Computed values

[r2SCAN+rVV10] tetragonal Na₂NpCl₆ (P4₂/mnm): energy above hull = 0.0 meV/atom, cohesive energy = 3.86 eV/atom, density = 3.32 g/cm³, formation energy with spin-orbit coupling = -2.188 eV/atom
[DFT (r2SCAN)] hexagonal Ca₃CuGa₃Ge₂ (P6̄2m): wavelength (dip in reflectance) = 700 nm, reflectance (dip in reflectance) = 51 %
[rSCAN] ZrSnO4 (Cmmm), at 8 GPa: calculated smallest direct gap = 3.050 eV
[r2SCAN+rVV10] Cs2RbNpBr6 (P21/c): electron density of states mass = 17 m_e, effective density of conduction states at 300 K = 1.8e+21 per cm³, distance to the next conduction band of its spin = 0.00 eV, distance to the conduction bottom of the other spin = 0.78 eV, hole density of states mass = 13 m_e, effective density of valence states at 300 K = 1.2e+21 per cm³
[DFT (r2SCAN)] Ba2H3I (P-3m1): rms displacement at 298 K (Ba, c) = 0.113 Å, rms displacement at 298 K (Ba, perpendicular to c) = 0.113 Å, rms displacement at 298 K (H, c) = 0.198 Å, rms displacement at 298 K (H, perpendicular to c) = 0.183 Å, rms displacement at 298 K (I, c) = 0.120 Å, rms displacement at 298 K (I, perpendicular to c) = 0.138 Å
[DFT (r2SCAN)] tetragonal BaCaMg (I4mm): width of hyperbolic range = 0.00 eV, mean interband ε2 from 800 to 2500 nm = 32
[hybrid DFT (HSE06)] CaB₂O₄(II): electronic permittivity = 2.68, refractive index = 1.64, birefringence = 0.085, reflectance below the gap = 0.058, electronic polarisability = 6.20 Å³ per formula unit
[PET-OMat-S (machine-learned potential)] trigonal SrMgAg₂Si₂ (P3̄m1): lowest optical phonon at the zone centre (negative if imaginary) = 65.27 cm⁻¹
[WC] tetragonal SnGeSi₄N₈ (I4̄), neutral silicon self-interstitial, 56-atom supercell, referenced to the pure elements (remark: doubtful: it includes the strain energy of another functional's geometry): formation energy = 5.37 eV
[r2SCAN+rVV10] orthorhombic Fr₄Au₄Se₃S (Imm2): formation energy = -0.83 eV/atom
[DFT (r2SCAN)] NaZr2(PO4)3 (R-3c), at 300 K: lattice thermal conductivity within one 100 nm grain (c) = 1.4 W/(m K)
[r2SCAN+rVV10 with HSE06 band edges] orthorhombic CuC₂N₃ (Cmcm), nitrogen vacancy, direct coordinates 0 0.28 0.25, Wyckoff symbol 4c: transition level above valence band (+1/0) = 1.78 eV, transition level below conduction band (+1/0) = 1.62 eV, transition level above valence band (0/-1) = 2.48 eV, transition level below conduction band (0/-1) = 0.93 eV
[DFT (r2SCAN)] tetragonal Y₃CBi (P4/mbm): formation energy = -0.69 eV/atom
[LDA (VWN)] zincblende ZnO: calculated band gap = 0.64 eV; vs experimental value: band gap 3.27 eV (zinc blende)
[DFT (r2SCAN)] tetragonal Zr₂MnIr₄Si₃ (P4̄m2), 193Ir Mössbauer effect: mean isomer shift against Ir metal = 0.79 mm/s
[DFT (r2SCAN)] orthorhombic Sr₄N₂F₅ (Immm) (remark: has imaginary modes; may be too low, without LO-TO splitting): highest phonon frequency = 1230 cm-1
[r2SCAN + spin-orbit coupling] L21 Ni₂FeAl: orbital moments (spins along a, Ni) = 0.032 μB, orbital moments (spins along a, Fe) = 0.040 μB
[DFT (r2SCAN)] cubic LaRuSn₃ (Pm3̄n): wavelength (dip in reflectance) = 430 nm, reflectance (dip in reflectance) = 46 %
[DFT (r2SCAN)] orthorhombic NbIrPd (Cmcm): colour CIELAB (L*) = 80, colour CIELAB (a*) = 1, colour CIELAB (b*) = -4, colour CIELAB (C*) = 4
[r2SCAN+rVV10 shifted to the HSE06 gap] KPdUSe3 (Cmcm): calculated onset above band gap = 0.29 eV, onset of direct absorption at 10 per μm = 1.09 eV, efficiency of an ideal solar cell 0.5 μm thick by direct absorption = 17.8 %
[r2SCAN+rVV10] Cs3Er2Br9 (R-3c), at 300 K: frequency below which heat is carried (50%) = 22 cm-1, frequency below which heat is carried (90%) = 90 cm-1
[PBEsol+SOC] cubic MnAl (Pm3̄m), up-up-down-down spin configuration: net magnetic moment = 0.00 μB/atom
[DFT (r2SCAN)] cubic Sc₂AgAl (Fm3̄m): absorption of a small sphere in water (400 to 700 nm) = 20 μm²/μm³, absorption of a small sphere in water (700 to 1350 nm) = 7.2 μm²/μm³
[HSE06 + spin-orbit coupling] In0.125Ga0.875As0.125Sb0.875/In0.4375Al0.5625As0.4375Sb0.5625 on GaSb(001): electron barrier from the first layer into the second = 0.252 eV, hole barrier from the first layer into the second = 0.452 eV, calculated first layer's gap = 0.404 eV, calculated second layer's gap = 1.11 eV